Computed values

Crystal & Symmetry & Method & Remark & Result \\
\hline
hexagonal Gd$_2$Ni$_{12}$As$_4$P$_3$ & P-6, #174 & PBE+U & - & net magnetic moment 0.02 μB/formula unit \\
tetragonal RbAlF$_4$ & P4/mmm, #123 & r2SCAN+rVV10 & - & total magnetic moment per formula unit 0.00 μB \\
orthorhombic Sc$_2$Ni$_2$Cu & Immm, #71 & r²SCAN & - & total spin moment per formula unit 0.00 μB \\
MgAl2Sb2Se4 & P-3m1 & optB86b-vdW & - & total magnetic moment 0.00 μB per formula unit \\
hexagonal Li$_3$N & P6$_3$/mmc, #194 & HSE06+D3 & - & net magnetic moment 0.00 μB per formula unit \\
monoclinic Ba$_2$CoO$_4$ & C2/m, #12 & r²SCAN & - & magnetic moment 0.00 μB/formula unit \\
tetragonal Sr$_2$NiSbO$_6$ & I4/m, #87 & r2SCAN+U & - & net moment per formula unit 1.0 μB \\
rhombohedral MgGe$_3$Se$_6$ & R3, #146 & r2SCAN+rVV10 & - & total spin moment per formula unit 0.00 μB \\
rhombohedral Ca$_2$Co$_3$Pt & R-3m, #166 & r2SCAN+SOC & another spin order may be lower & total magnetic moment per formula unit 4.41 μB \\
triclinic LiCd$_2$Te$_2$F$_{13}$ & P1, #1 & r2SCAN+D4 & - & total magnetic moment per formula unit 0.00 μB \\
Y2Ge3Cl & Cmcm & r2SCAN+rVV10 & - & magnetic moment 0.00 μB/formula unit \\
cubic PuAl$_3$ & - & LDA & not the ground state & magnetic moment per formula unit 5.32 μB \\
delafossite CuGaO$_2$ & R-3m, #166 & HSEsol & - & total magnetic moment 0.00 μB per formula unit \\
monoclinic CdS$_2$O$_7$ & P2$_1$/c, #14 & r2SCANh & - & net moment 0.00 μB/formula unit \\
cubic CoCuBe$_6$ & Fm-3m, #225 & r²SCAN & - & total magnetic moment per formula unit 1.01 μB \\
monoclinic Ac$_2$VTcO$_6$ & P2$_1$/c, #14 & r²SCAN & - & magnetic moment per formula unit 0.00 μB \\
L10 NiMn & P4/mmm & LDA & other calculations of this phase find no net moment & net moment m per formula unit 4.28 μB \\
trigonal BiTeF & P3m1, #156 & r2SCAN+rVV10 & - & magnetic moment per formula unit 0.00 μB \\
Ca2RuSbO6 & C2/m & MS-PBEl & another spin order may be lower & net magnetic moment 1.0 μB per formula unit \\
orthorhombic BaSc$_4$Ru$_2$Ge & Cmcm, #63 & r2SCAN+rVV10 & - & magnetic moment per formula unit 0.00 μB \\
trigonal KYTh$_2$O$_6$ & P-3m1, #164 & r²SCAN & - & total spin moment per formula unit 0.00 μB \\
D022 TiAl3 & I4/mmm & r²SCAN & - & total magnetic moment per formula unit 0.00 μB \\
NiZrO3 & R-3 & HSE & - & magnetic moment 0.00 μB per formula unit \\
orthorhombic Sr$_2$Y$_2$CP$_2$ & Cmce, #64 & r²SCAN & - & net magnetic moment 0.00 μB per formula unit \\